| crystal | symmetry | system | method | remark | result |
|---|---|---|---|---|---|
| strontium manganese tungsten oxide SrMnWO₆ | No. 149 | - | PET-OMat, harmonic, on a structure that the potential relaxed and DFT didn't | - | frequency of the softest zone-centre optic mode with a machine-learning interatomic potential (negative when imaginary) 112 1/cm; ML-potential frequency of the top Gamma-point phonon excluding the LO shift 756 1/cm; lowest cell-doubling zone-boundary phonon frequency (MLIP, imaginary modes shown as negative) 49 1/cm; imaginary soft-mode frequency from an ML potential (most negative value, 0 if none) 0 1/cm; highest phonon wavenumber calculated with a machine-learning force field 761 1/cm; MLIP-predicted mean phonon wavenumber 364 1/cm |
| potassium technetium oxide K₅TcO₆ | No. 12 | - | r2SCAN meta-GGA | - | theoretical direct band gap 1.98 eV |
| Cu3Ti2Ta2O12 | C2/m | - | r2SCAN shifted to the HSE06 gap | - | n(0) 2.29; ε_inf 5.22; refractive index at a wavelength of 589 nm 2.38; static electronic birefringence 0.022; birefringence (λ = 589 nm) 0.028; V-number 18 |
| Ga2Sn2O5 | C2/c | - | r2SCAN+rVV10 | - | volume per atom 14 Å3/atom |
| M'-YTaO4 | P2/c | +3.6% shear strain between [010] and [001] | MGGAC | - | hole conductivity effective mass (directional harmonic mean) 1.992 mₑ |
| Ti5Ta | Amm2 | - | DFT (PBEsol) | - | ΔHf 0.1 eV/atom |
| BaCu₈Mg₂V₆O₂₆ | No. 6 | - | r2SCAN+U | - | surface V_O formation energy 1.43 eV |
| amorphous Hf₀.₈₆Al₀.₁₄O₀.₇₉N₀.₇₆ | - | - | r2SCAN with HSE06's shift | a learned potential made the glass | theoretical Tauc gap energy ET 3.371 eV; refractive index (633 nm) 2.418 |
| intermetallic Hf₂VIn | No. 123 | - | DFT (PBEsol) | - | reflectivity at 589 nm 51.11 %; refractive index at a wavelength of 589 nm 4.303; refractive index at a wavelength of 193 nm 1.137; extinction coefficient κ (λ = 193 nm) 1.966 |
| rock-salt cesium bromide | - | n-type carriers | r2SCAN + spin-orbit coupling | - | peak relaxation-time-normalized power factor at 300 K 5.0 ×10¹⁰ W/(m K² s); peak relaxation-time-normalized power factor at 600 K 19 ×10¹⁰ W/(m K² s); peak relaxation-time-normalized power factor at 900 K 40 ×10¹⁰ W/(m K² s) |
| Li2Ca3MgSi2N6 | C2/m | - | r2SCAN meta-GGA | - | absolute value of the nuclear quadrupole coupling constant of magnesium 20.6 MHz; highest-frequency Mg NQR line 6.16 MHz |
| ordered TlYTe₁.₅Se₀.₅ | No. 156 | - | r2SCAN+rVV10 shifted to the HSE06 gap | - | theoretical absorption edge offset above Eg 1.48 eV; direct absorption edge (α = 10 μm⁻¹) 2.96 eV; direct optical absorption coefficient α at λ = 589 nm 0.00 per μm; η_max of an ideal 0.5 μm thick solar cell (direct transitions only) 3.8 % |
| La2SnBi | Cmcm | - | r2SCAN+rVV10 | - | mean imaginary part of the interband dielectric function from 800 to 2500 nm 15 |
| KVCl2F2 | Cmmm | - | HSE06 hybrid DFT | - | theoretical band-gap energy 3.2 eV |
| HgAu₂SiTe₄ | No. 121 | - | r2SCAN+rVV10 | - | ρ_calc 7.74 g cm⁻³; atomization energy per atom 2.93 eV/atom; D(EF) 0.021 per eV per atom |
| caesium zirconate | No. 63 | - | r2SCAN meta-GGA | without LO-TO splitting | ω_max(Γ) 703 1/cm |
| ordered Cd₀.₄Hg₀.₆S₀.₂Te₀.₈ | No. 8 | (010)-oriented surface, 9.0 Å film | DFT (PBEsol) | - | E_vac − E_CBM 4.2 eV |
| intermetallic ScPtCd | No. 63 | - | r2SCAN meta-GGA | - | total magnetic moment per atom 0.0 Bohr magnetons per atom |
| intermetallic MgZrZn₁₁ | No. 12 | - | r2SCAN meta-GGA | - | smallest zinc–zinc separation d_min 2.51 Å; shortest Mg–Zn distance 2.59 Å; shortest Zr–Zn distance 3.04 Å |
| PdSe₆I₂ | No. 2 | two-dimensional crystal, 1 layer | r2SCAN+D3(BJ)-ATM | - | ΔHf -0.1 eV/atom |
| HoIrGe2 | Immm | - | r2SCAN meta-GGA | - | Ho-5d N(EF) per eV per Ho atom 0.37; Ir-5d N(EF) per eV per Ir atom 0.29; Ge-4s N(EF) per eV per Ge atom 0.021; Ge-4p N(EF) per eV per Ge atom 0.18 |
| InS | Pnnm | - | r2SCAN meta-GGA | - | position of the strongest infrared absorption band 229 1/cm; IR intensity of the most intense mode 288 km/mol; total infrared intensity 805 km/mol; highest LO frequency of the IR-active modes 322 1/cm |
| intermetallic Au₂AgZn | No. 225 | at 16 GPa | optB88-vdW | without LO-TO splitting | ω_max(Γ) 183 1/cm |
| silver magnesium indium selenide AgMg₂InSe₄ | No. 121 | - | r2SCAN+rVV10 | - | theoretical band-gap energy 1.7 eV |